At the r²SCAN + SOC level, tetragonal MnPt9In2 (P4/mmm) shows a MAE per unit volume of -0.83 MJ/m³, an E_MAE of -0.98 meV per magnetic atom and a spin magnetization of 0.28 T.
At the r²SCAN + SOC level, trigonal Fe4NiIr7 (P-3m1) shows a MAE per unit volume of 12.3 MJ/m³, an E_MAE of 2.5 meV per magnetic atom and a spin magnetization of 0.08 T.
At the r²SCAN + SOC level, tetragonal YFe2B2 (I4/mmm) shows a MAE per unit volume of 1.88 MJ/m³, an E_MAE of 0.35 meV per magnetic atom, an anisotropy field of 8.2 T, a hardness parameter κ of 2.66, an upper limit of the energy product of 66 kJ/m³ and a spin magnetization of 0.58 T.
According to r²SCAN + SOC, monoclinic SrCo(PO4)2 (C2/m) has a MAE per unit volume of 0.15 MJ/m³ and an E_MAE of 0.13 meV per magnetic atom.
According to r²SCAN + SOC, tetragonal Mn2Co5SnB2 (P4/mbm) has a MAE per unit volume of 1.09 MJ/m³, an anisotropy field of 2.5 T, a hardness parameter κ of 1.07, an upper limit of the energy product of 239 kJ/m³ and a spin magnetization of 1.10 T.
According to r²SCAN + SOC, monoclinic Ac3MnGa2O9 (C2/m) has a MAE per unit volume of 0.61 MJ/m³, an E_MAE of 0.71 meV per magnetic atom, an anisotropy field of 6.1 T, a hardness parameter κ of 3.50, an upper limit of the energy product of 12 kJ/m³ and a spin magnetization of 0.25 T.
According to r²SCAN + SOC, orthorhombic CoIr6Ga5 (Immm) has a MAE per unit volume of 0.67 MJ/m³, an E_MAE of 0.68 meV per magnetic atom and a spin magnetization of 0.18 T.
According to r²SCAN + SOC, MnNiP2 (Pmn21) has a MAE per unit volume of 0.38 MJ/m³ and an E_MAE of 0.12 meV per magnetic atom.